| Compound | Symmetry | Method | Remark | Highest optical phonon frequency at Γ [cm⁻¹] |
|---|---|---|---|---|
| Ca2AuGa | Fm-3m | PBEsol+D3 | without LO-TO splitting | 205 |